{"compound": "Dy2CoAs2", "space_group": "P63/mmc", "method": "r²SCAN", "ρ [g/cm³]": 8.68, "formation energy with respect to competing phases [meV per atom]": 205, "density of states at the Fermi level [per eV per atom]": 0.26}
{"compound": "Sb₂Te₂ClI", "space_group": "P3m1, trigonal", "method": "GW (G0W0@PBEsol)", "calculated band gap [eV]": 0.98}
{"compound": "YCrRuB₆ (yttrium chromium ruthenium boride)", "space_group": "Imm2, orthorhombic", "system": "NSP calculation", "method": "r²SCAN", "bulk modulus B [GPa]": 245}
{"compound": "TiTaWC₃ (titanium tantalum tungsten carbide)", "space_group": "I4mm, tetragonal", "method": "GGA-PBEsol", "lowest q = 0 optical phonon frequency ν_opt (minus sign if imaginary) [cm^-1]": 123.3}
{"compound": "intermetallic Yb₇LuPd₈", "space_group": "Pm-3m, cubic", "method": "r²SCAN", "formation energy from the elements [eV atom⁻¹]": -0.84}
{"compound": "RbCrCl3", "space_group": "Pm-3m", "method": "r²SCAN", "ρ [g/cm³]": 3.29, "formation energy with respect to competing phases [meV per atom]": -9, "E_coh per atom [eV atom⁻¹]": 3.42, "density of states at the Fermi level [per eV per atom]": 0.18}
{"compound": "ThTiBr4Cl4", "space_group": "I-4", "method": "r2SCAN+rVV10", "calculated E_g^dir [eV]": 2.29}
{"compound": "Fe₂IrH (iron iridium hydride)", "space_group": "P-3m1, trigonal", "method": "r²SCAN", "maximum on-site magnetic moment [Bohr magnetons]": 2.71, "μ_0M [T]": 0.00, "abs(P(E_F)) [%]": 0.0, "E(lowest non-FM order) − E(FM) [meV per magnetic atom]": -58.8}
{"compound": "β-tin Ge", "method": "GGA-PBEsol", "speed of sound (longitudinal, polycrystalline) [km s⁻¹]": 4.536, "transverse elastic wave velocity in the polycrystal [km s⁻¹]": 2.521, "Θ_D (elastic) [K]": 316.9, "lab value": "Ge (Fd-3m): longitudinal speed of sound = 5.5 km/s (single crystal); Ge (cubic, Fd-3m): transverse speed of sound = 3.207 km/s (0 K); Ge (diamond, Fd-3m): Debye temperature = 374 K (300 K)"}
{"compound": "AlB2-type TiB₂", "method": "GGA-PBEsol", "e-ph coupling constant": 0.114, "mean free path l_e of conduction electrons at room temperature [nm]": 41.18}
{"compound": "HfZrCN", "space_group": "R3m", "system": "B substituting for C, 1 in 7", "method": "GGA-PBE", "lattice parameter along the a axis [Å]": 3.278, "unit cell dimension c [Å]": 16.09, "average distance from the impurity site to the 6 nearest atoms [Å]": 2.332, "relative change in mean atomic volume [%]": 0.824}
{"compound": "NbSSe", "space_group": "P-3m1", "system": "sheet, 4 layers", "method": "PBE+D3(BJ)", "energy of cleavage [J/m2]": 0.56}
{"compound": "intermetallic Ta₂CoOsIr₄", "space_group": "P4/mmm, tetragonal", "method": "r²SCAN", "ρ [g/cm³]": 19.80, "E_coh per atom [eV atom⁻¹]": 7.71, "density of states at the Fermi level [per eV per atom]": 0.52}
{"compound": "Ta5Al3B", "space_group": "P63/mcm", "method": "r²SCAN", "ρ [g/cm³]": 11.80, "formation energy with respect to competing phases [meV per atom]": -4, "E_coh per atom [eV atom⁻¹]": 6.75, "density of states at the Fermi level [per eV per atom]": 0.24}
{"compound": "CoMoSi₄ (cobalt molybdenum silicide)", "space_group": "P4/mmm, tetragonal", "method": "MACE-MPA-0 (machine-learned potential)", "average volume per atom [A^3/atom]": 12.5}
{"compound": "cubic double perovskite Sr₂CrMoO₆", "method": "r2SCAN, from the optical spectrum", "intraband plasma energy ħω_p [eV]": 2.63}